r²SCAN+rVV10 predicts that amorphous In2O3-SnO2-MgO-SiO2 (27.8 mol% SnO2, 26.4 mol% MgO and 6.9 mol% SiO2, balance In2O3) (remark: a learned potential made the glass; this method failed its lab check; its conductivities tend to be low) has a Allen-Feldman thermal conductivity (100 K) of 0.414 W/(m K), a Allen-Feldman thermal conductivity (150 K) of 0.555 W/(m K), a Allen-Feldman thermal conductivity (200 K) of 0.655 W/(m K), a Allen-Feldman thermal conductivity (250 K) of 0.724 W/(m K), a Allen-Feldman thermal conductivity (400 K) of 0.829 W/(m K) and a Allen-Feldman thermal conductivity (500 K) of 0.859 W/(m K). r²SCAN+rVV10 predicts that amorphous S35Sb33Ge32 (remark: a learned potential made the glass; this method failed its lab check; its conductivities tend to be low) has a Allen-Feldman thermal conductivity (600 K) of 0.178 W/(m K). r²SCAN+rVV10 predicts that amorphous Te87As13 (remark: a learned potential made the glass; this method failed its lab check; its conductivities tend to be low) has a Allen-Feldman thermal conductivity (100 K) of 0.136 W/(m K), a Allen-Feldman thermal conductivity (150 K) of 0.141 W/(m K), a Allen-Feldman thermal conductivity (200 K) of 0.142 W/(m K), a Allen-Feldman thermal conductivity (250 K) of 0.143 W/(m K), a Allen-Feldman thermal conductivity (400 K) of 0.144 W/(m K) and a Allen-Feldman thermal conductivity (500 K) of 0.144 W/(m K). r²SCAN+rVV10 gives amorphous B2O3-P2O5-Al2O3 (23 mol% P2O5 and 18 mol% Al2O3, balance B2O3) (remark: a learned potential made the glass; this method failed its lab check; its conductivities tend to be low) a Allen-Feldman thermal conductivity (100 K) of 0.337 W/(m K), a Allen-Feldman thermal conductivity (150 K) of 0.455 W/(m K), a Allen-Feldman thermal conductivity (200 K) of 0.545 W/(m K), a Allen-Feldman thermal conductivity (250 K) of 0.616 W/(m K), a Allen-Feldman thermal conductivity (400 K) of 0.756 W/(m K) and a Allen-Feldman thermal conductivity (500 K) of 0.814 W/(m K). r²SCAN+rVV10 gives amorphous Se68Ge21Te11 (remark: a learned potential made the glass; this method failed its lab check; its conductivities tend to be low) a Allen-Feldman thermal conductivity (100 K) of 0.123 W/(m K), a Allen-Feldman thermal conductivity (150 K) of 0.129 W/(m K), a Allen-Feldman thermal conductivity (200 K) of 0.132 W/(m K), a Allen-Feldman thermal conductivity (250 K) of 0.134 W/(m K), a Allen-Feldman thermal conductivity (400 K) of 0.136 W/(m K) and a Allen-Feldman thermal conductivity (500 K) of 0.136 W/(m K). r²SCAN+rVV10 gives amorphous Se48As31Ge12Sb9 (remark: a learned potential made the glass; this method failed its lab check; its conductivities tend to be low) a Allen-Feldman thermal conductivity (600 K) of 0.146 W/(m K). r²SCAN+rVV10 gives amorphous Ge0.1As0.4Te0.5 (remark: a learned potential made the glass; this method failed its lab check; its conductivities tend to be low) a Allen-Feldman thermal conductivity (100 K) of 0.123 W/(m K), a Allen-Feldman thermal conductivity (150 K) of 0.128 W/(m K), a Allen-Feldman thermal conductivity (200 K) of 0.130 W/(m K), a Allen-Feldman thermal conductivity (250 K) of 0.131 W/(m K), a Allen-Feldman thermal conductivity (400 K) of 0.132 W/(m K) and a Allen-Feldman thermal conductivity (500 K) of 0.132 W/(m K). r²SCAN+rVV10 predicts that amorphous Si0.66Al0.26Ba0.08O1.01N0.52 (remark: a learned potential made the glass; this method failed its lab check; its conductivities tend to be low) has a Allen-Feldman thermal conductivity (600 K) of 1.18 W/(m K). r²SCAN+rVV10 gives amorphous Te42Sb38As20 (remark: a learned potential made the glass; this method failed its lab check; its conductivities tend to be low) a Allen-Feldman thermal conductivity (600 K) of 0.154 W/(m K). r²SCAN+rVV10 predicts that amorphous In0.72Sn0.22Zn0.06O1.58 (remark: a learned potential made the glass; this method failed its lab check; its conductivities tend to be low) has a Allen-Feldman thermal conductivity (600 K) of 0.879 W/(m K). r²SCAN+rVV10 gives amorphous Sn53Si27Ga20 oxide (remark: a learned potential made the glass; this method failed its lab check; its conductivities tend to be low) a Allen-Feldman thermal conductivity (600 K) of 0.777 W/(m K). r²SCAN+rVV10 gives amorphous Se78As16Te6 (remark: a learned potential made the glass; this method failed its lab check; its conductivities tend to be low) a Allen-Feldman thermal conductivity (600 K) of 0.135 W/(m K). r²SCAN+rVV10 gives amorphous Si0.36C0.4N0.24 (2.122 g/cm3) (remark: a learned potential made the glass; this method failed its lab check; its conductivities tend to be low) a Allen-Feldman thermal conductivity (600 K) of 1.09 W/(m K). r²SCAN+rVV10 predicts that amorphous Ta43Zr43Y14 oxide (remark: a learned potential made the glass; this method failed its lab check; its conductivities tend to be low) has a Allen-Feldman thermal conductivity (600 K) of 0.968 W/(m K). r²SCAN+rVV10 gives amorphous SnO2-SiO2-In2O3 (26.3 mol% SiO2 and 5.3 mol% In2O3, balance SnO2) (remark: a learned potential made the glass; this method failed its lab check; its conductivities tend to be low) a Allen-Feldman thermal conductivity (600 K) of 0.789 W/(m K). r²SCAN+rVV10 gives amorphous Ge50Se39Si11 (remark: a learned potential made the glass; this method failed its lab check; its conductivities tend to be low) a Allen-Feldman thermal conductivity (100 K) of 0.194 W/(m K), a Allen-Feldman thermal conductivity (150 K) of 0.211 W/(m K), a Allen-Feldman thermal conductivity (200 K) of 0.218 W/(m K), a Allen-Feldman thermal conductivity (250 K) of 0.222 W/(m K), a Allen-Feldman thermal conductivity (400 K) of 0.226 W/(m K) and a Allen-Feldman thermal conductivity (500 K) of 0.227 W/(m K).